[r2SCAN with HSE06 band edges] Al7BN8 (No. 8), V_N, site 2a at 0.42 0 0.67: number of unpaired electrons (q = +3) = 0.00, number of unpaired electrons (q = +2) = 1, number of unpaired electrons (q = +1) = 0.00, number of unpaired electrons (q = 0) = 1, number of unpaired electrons (q = -1) = 0.00
[r2SCAN with HSE06 band edges] BaMg(CO3)2 (No. 148), K_Ba (remark: further charges may be stable): number of unpaired electrons (q = 0) = 1, number of unpaired electrons (q = -1) = 0.00
[r2SCAN with HSE06 band edges] Mg5SeS4 (I4/mmm), interstitial H: number of unpaired electrons (q = +1) = 0.00, number of unpaired electrons (q = 0) = 1, number of unpaired electrons (q = -1) = 0.00
[r2SCAN with HSE06 band edges] chekhovichite (Bi2Te2O5(TeO3)2), Bi_i (remark: further charges may be stable): number of unpaired electrons (q = -3) = 0.00
[r2SCAN with HSE06 band edges] CaLu2O4 (No. 62), Zr_Lu, site 4c at 0.08 0.25 0.89 (remark: further charges may be stable): number of unpaired electrons (q = +1) = 0.00, number of unpaired electrons (q = 0) = 1
[r2SCAN+rVV10 with HSE06 band edges] Rb3Tl2I5 (No. 12), Rb_i (remark: further charges may be stable): number of unpaired electrons (q = +1) = 0.00, number of unpaired electrons (q = 0) = 1
[r2SCAN with HSE06 band edges] Sc3GaO6 (R-3), Ni on Sc's site: number of unpaired electrons (q = -3) = 0.00
[r2SCAN with HSE06 band edges] Sr2TiO(PO4)2 (Cc), Sr vacancy, site 4a at -0.0 0.04 -0.0: number of unpaired electrons (q = +1) = 1, number of unpaired electrons (q = -1) = 1, number of unpaired electrons (q = -2) = 0.00
[r2SCAN with HSE06 band edges] Sr2BN2F (Pnma), O on N's site, site 4c at 0.32 0.25 0.73 (remark: further charges may be stable): number of unpaired electrons (q = +1) = 0.00, number of unpaired electrons (q = 0) = 1
[r2SCAN+rVV10 with HSE06 band edges] La3SbS6 (No. 36), Sb_La, site 8b at 0.19 0.4 0.08 (remark: further charges may be stable): number of unpaired electrons (q = +2) = 0.00, number of unpaired electrons (q = +1) = 1, number of unpaired electrons (q = 0) = 0.00
[r2SCAN with HSE06 band edges] BeZnSi2As4 (I-4), Mn on Zn's site (remark: further charges may be stable): number of unpaired electrons (q = 0) = 5
[r2SCAN with HSE06 band edges] AgNO3 (No. 161), C_O: number of unpaired electrons (q = +1) = 1, number of unpaired electrons (q = 0) = 0.00, number of unpaired electrons (q = -1) = 1
[r2SCAN with HSE06 band edges] CuMg2GaS4 (No. 121), Al_Mg (remark: further charges may be stable): number of unpaired electrons (q = +1) = 0.00, number of unpaired electrons (q = 0) = 1
[r2SCAN with HSE06 band edges] Y2Mo3O12 (P-421m), C on O's site, site 4e at 0.37 0.87 0.69 (remark: further charges may be stable): number of unpaired electrons (q = +4) = 0.00, number of unpaired electrons (q = +3) = 1, number of unpaired electrons (q = +2) = 0.00, number of unpaired electrons (q = +1) = 1, number of unpaired electrons (q = -1) = 1, number of unpaired electrons (q = -2) = 0.00
[r2SCAN with HSE06 band edges] Mg2SiO4 (No. 227), F_O: number of unpaired electrons (q = +1) = 0.00, number of unpaired electrons (q = 0) = 1, number of unpaired electrons (q = -1) = 0.00
[r2SCAN with HSE06 band edges] Ba2Sc2(B2O5)(BO3)2 (No. 15), K_Ba (remark: further charges may be stable): number of unpaired electrons (q = 0) = 1, number of unpaired electrons (q = -1) = 0.00
[r2SCAN with HSE06 band edges] Ga3Al2P3S3 (No. 25), P_S, site 2h at 0.5 0.34 0.73 (remark: further charges may be stable): number of unpaired electrons (q = 0) = 1, number of unpaired electrons (q = -1) = 0.00
[r2SCAN with HSE06 band edges] Pb2B2O5 (No. 1), V_Pb, site 1a at 0.57 0.95 0.86 (remark: further charges may be stable): number of unpaired electrons (q = -1) = 1, number of unpaired electrons (q = -2) = 0.00
[r2SCAN with HSE06 band edges] Ba3ZnNb2O9 (No. 164), Co_Zn (remark: further charges may be stable): number of unpaired electrons (q = +3) = 2, number of unpaired electrons (q = 0) = 3, number of unpaired electrons (q = -1) = 2
[r2SCAN+rVV10 with HSE06 band edges] CuC3NH4I (No. 2), S_N: number of unpaired electrons (q = +1) = 0.00, number of unpaired electrons (q = 0) = 1, number of unpaired electrons (q = -1) = 0.00
[r2SCAN with HSE06 band edges] chalcopyrite CuGaSe2 (I-42d), Se vacancy: number of unpaired electrons (q = +2) = 0.00, number of unpaired electrons (q = 0) = 0.00, number of unpaired electrons (q = -1) = 1, number of unpaired electrons (q = -2) = 0.00
[r2SCAN with HSE06 band edges] NaBa3TaO6 (No. 167), V_Ba: number of unpaired electrons (q = +1) = 1, number of unpaired electrons (q = 0) = 0.00, number of unpaired electrons (q = -1) = 1, number of unpaired electrons (q = -2) = 0.00
[r2SCAN with HSE06 band edges] cubic diamond (C), Mn_i: number of unpaired electrons (q = +1) = 0.00, number of unpaired electrons (q = 0) = 1, number of unpaired electrons (q = -1) = 2, number of unpaired electrons (q = -2) = 1
[r2SCAN with HSE06 band edges] AlWO4 (No. 12), N_O, site 4i at 0.39 0 0.22: number of unpaired electrons (q = +1) = 0.00, number of unpaired electrons (q = 0) = 1, number of unpaired electrons (q = -1) = 0.00